First-principles data

* GdZn7Ni11AlO32 in Cm: r2SCAN+U density 5.80 g/cm3, E_hull (compound itself excluded from the hull) 100 meV per atom
* Zn3Ni4Ge in #229: r²SCAN density 8.96 g/cm3, E_hull (compound itself excluded from the hull) 18 meV per atom, cohesive energy of the solid 3.58 eV per atom, density of states at the Fermi energy 0.50 per eV per atom
* Mo2BiLu3O12 in #13: r2SCAN+U density 8.39 g/cm3, E_hull (compound itself excluded from the hull) 18 meV per atom
* Ga4Co3V in #123: GGA-PBEsol (remark: without LO-TO splitting) highest optical phonon frequency at Γ 279 cm^-1
* BiCuP2Se6 in R-3, holes: r2SCAN with spin–orbit coupling (remark: The undoped crystal's own electrons and holes change the coefficient by 10 μV/K or more up to 10¹⁸ per cm³ at 900 K, and the second set's often at heavier doping and lower temperature too. Those values hang on the gap, and on giving electrons and holes the same relaxation time. r2SCAN usually makes a gap too narrow) S (900 K, doping 1e+18 cm⁻³) 661 uV/K, S (900 K, doping 1e+19 cm⁻³) 537 uV/K, S (900 K, doping 1e+20 cm⁻³) 340 uV/K, S (900 K, doping 1e+21 cm⁻³) 147 uV/K
* C4H8O8V in #41: r2SCAN+U+rVV10 shifted to the HSE06 gap long-wavelength index of refraction 1.61, clamped-ion dielectric permittivity ε(∞) 2.61, refractive index at 589 nm 1.63, long-wavelength Δn 0.223, double refraction for 589 nm light 0.236, ν_d 49
* A15 AuTa3 in #223: HSEsol electronic density of states near the Fermi level (within about 0.4 eV) 0.917 states/eV per atom
* ZnAgF3 in #167: r2SCAN with spin–orbit coupling SOC-corrected r2SCAN band gap 2.05 eV